Calculated properties

Sc8Hf6N9 (R-3m); r2SCAN (remark: the magnetic order is undecided); magnetic moment: 0.03 μB/atom
silver monoiodide (AgI) (Fm-3m); r2SCAN; magnetic moment: 0.00 μB/atom
MoRuIrO6 (P-3m1), ordering with P-3m1 symmetry, 33% of pairs unlike; HSE06 (remark: not the ground state); magnetic moment: 0.23 μB/atom
Na4Y3CrS8 (R-3m); r2SCAN; magnetic moment: 0.00 μB/atom